DFT results

GaZr$_{2}$Sb$_{3}$ in P$\bar{4}$m2, #115, under +3.6% shear between [100] and [001] by SevenNet-0 (machine-learned potential) -> lowest zone-center optical phonon frequency (negative if imaginary) 43.93 cm-1
CaSiTeO$_{6}$ in P$\bar{3}$1c, #163 by r²SCAN -> ab-plane hole mass 8.7 m_e, hole mass parallel to the c-axis 4.5 m_e
FeSbS in P2$_{1}$/c, #14, Cl dopant on a S site (Cl$_{S}$) by r2SCAN with HSE06 band edges -> luminescence band width at 300 K for capture of an electron by the defect with charge +1 0.24 eV
KHSe in Ama2 by GGA-PBEsol -> lowest zone-center optical phonon frequency (negative if imaginary) 30.05 cm-1, average ε$_{∞}$ 2.463, directionally averaged long-wavelength refractive index 1.569
Gd3Ga5O12 in Ia-3d by PBE0 -> bulk modulus 172 GPa [experiment: bulk modulus 171 GPa (garnet)]
LaEuAl2O6 in Imm2 by r²SCAN -> Eu magnetic moment 6.05 μ_B
FeC$_{4}$O$_{4}$Br$_{2}$ in C2, #5 by r2SCAN+U+rVV10 -> average QTAIM atomic volume of Fe 8.5 Å^3, average QTAIM atomic volume of C 9.2 Å^3, average QTAIM atomic volume of O 19.3 Å^3, average QTAIM atomic volume of Br 37.9 Å^3
In$_{3}$Rh$_{4}$Li in I4/mmm, #139 by r²SCAN -> imaginary part of the dielectric constant due to interband transitions at 3 eV 10, imaginary part of the dielectric constant due to interband transitions at 5 eV 4.9
C$_{12}$H$_{12}$Br$_{4}$O$_{2}$ in C2/c, #15 by r2SCAN+rVV10 -> shear elastic modulus 3.7 GPa, tensile modulus 10.1 GPa, Poisson's coefficient ν 0.36, density 2.38 g/cc, bulk modulus of elasticity 12.1 GPa, universal anisotropy index A^U 11
Ta2Mn4FeIr in Pm by MACE-MPA-0 (machine-learned potential) (remark: not the ground state) -> lowest zone-center optical phonon frequency (negative if imaginary) 78.74 cm-1
K₂PtCl₆ (100) (Fm3̄m) with a LiCl (100) (Fm3̄m) overlayer, coincidence cell 2 by r2SCAN+rVV10 -> interfacial work of separation 0.155 J/m², minimum interfacial distance 2.61 Å, interface dipole 0.0993 eV
PtSnTiSe$_{6}$ in P312, #149 by optB86b-vdW -> E$_{f}$ -0.55 eV/atom
SrPd9Ge2 in I41/amd by r²SCAN -> average QTAIM atomic volume of Sr 18.1 Å^3, average QTAIM atomic volume of Pd 17.3 Å^3, average QTAIM atomic volume of Ge 13.5 Å^3
Fe$_{2}$CaNaSi$_{4}$O$_{12}$ in P1, #1 by r2SCAN+U -> magnitude of the Ca quadrupole coupling constant 4.48 MHz, highest Ca NQR frequency 0.926 MHz
Ta$_{4}$Nb$_{7}$O$_{28}$PF$_{4}$ in Cmm2, #35 by HSE06 -> E$_{f}$ -2.75 eV/atom
cubic potassium fluorosilicate by BLYP -> average electron effective mass 0.58 m_e
MnCa$_{4}$F$_{10}$ in R$\bar{3}$m, #166, (0001) surface, F-terminated, with Ca, F, F, Ca, F and F beneath, from the bulk band edges by HSE06 -> surface electron affinity (EA) 0.77 eV
AlGaO$_{3}$ in R32, #155, Pm dopant on a Ga site (Pm$_{Ga}$) by r2SCAN with HSE06 band edges (remark: further charges may be stable) -> luminescence band width at 300 K for capture of an electron by the defect with charge +1 0.83 eV
WPdBaO$_{6}$ in P312, #149 by r²SCAN -> principal EFG component V$_{zz}$ at the O site 9.44 ×10²¹ V/m², EFG asymmetry parameter η at the O site 0.22, magnitude of the O quadrupole coupling constant 5.85 MHz, highest O NQR frequency 1.74 MHz
Si2BP in I-42d by HSE06 -> calculated E$_{g}$ (direct) 0.95 eV, bandgap calculated with spin–orbit coupling (SOC) 0.94 eV
MnFe2 in C2/m by r²SCAN -> average QTAIM atomic volume of Mn 12.3 Å^3, average QTAIM atomic volume of Fe 12.3 Å^3
IrMgSr$_{2}$ in R3m, #160 by r2SCAN+rVV10 -> plasma energy ħω_p 3.64 eV, Fermi-surface rms average of v$_{F}$ 5.30 ×10⁵ m/s, ρ$_{0λ}$ product 20.4 ×10⁻¹⁶ Ω m², lowest Drude plasma frequency 3.55 eV, maximum plasma energy ħω_p 3.81 eV, best-axis ρλ 18.2 ×10⁻¹⁶ Ω m²
Sn$_{2}$AlCa$_{2}$ in C2/m, #12 by r²SCAN -> (ρλ)_max (worst transport axis) 54.0 ×10⁻¹⁶ Ω m²
RuK$_{2}$F$_{5}$ in C2/m, #12 by r²SCAN -> hole effective mass along b 12 m_e, hole effective mass along the a axis 47 m_e
Pd(SeO3)2 in P21/c by r²SCAN -> electron occupation of the 4d subshell per palladium atom 7.9, occupied Pd 4d band centre relative to the VBM -3.71 eV, electron occupation of the 4p subshell per selenium atom 2.1, occupied Se 4p band centre relative to the VBM -4.86 eV, electron occupation of the 2p subshell per oxygen atom 4.8, occupied O 2p band centre relative to the VBM -3.04 eV
Sc2GaAl2N5 in R3m, on the lattice of Sc2InAl2N5 by r²SCAN -> mean distance to the closest neighbouring atom 2.165 Å, mean distance d$_{avg}$ of the 6 nearest atoms from the Ga site 2.174 Å
Ti$_{3}$InN$_{2}$ in P6$_{3}$/mmc, #194 by r²SCAN -> pressure coefficient of the highest zone-center phonon frequency 4.49 cm⁻¹ per GPa, Grüneisen parameter γ of the highest Γ-point mode 1.44, pressure derivative of the highest Raman-active phonon frequency 3.80 cm⁻¹ per GPa, γ$_{min}$ for Γ-point modes with ω > 50 cm⁻¹ 1.10, B (hydrostatic compression) 179 GPa, maximum phonon frequency ω$_{max}$ at the Gamma point (no NAC) 557 cm-1
YSc2MgGa4 in R-3m by r²SCAN -> principal EFG component V$_{zz}$ at the Mg site 0.47 ×10²¹ V/m², EFG asymmetry parameter η at the Mg site 0.00, magnitude of the Mg quadrupole coupling constant 2.25 MHz, highest Mg NQR frequency 0.675 MHz
In$_{2}$GaZnAu$_{4}$La$_{2}$ in C222, #21 by r²SCAN -> cell volume per atom 22.6 Å³/atom
Al$_{3}$OsU$_{2}$ in P6$_{3}$/mmc, #194 by r²SCAN -> U magnetic moment 2.40 μ_B, Os magnetic moment -0.13 μ_B
K$_{2}$SO$_{3}$ (potassium sulphite) in P$\bar{3}$m1, #164 by r²SCAN -> electron–LO-phonon coupling constant α$_{e}$ 7.97, Fröhlich coupling constant α for holes 17.3, effective longitudinal optical phonon frequency 34 meV
TiGaLaO$_{5}$ in C2/c, #15 by r²SCAN -> electron–LO-phonon coupling constant α$_{e}$ 3.48, electron polaron binding energy 249 meV, Fröhlich coupling constant α for holes 4.55, hole polaron binding energy 331 meV, effective longitudinal optical phonon frequency 68 meV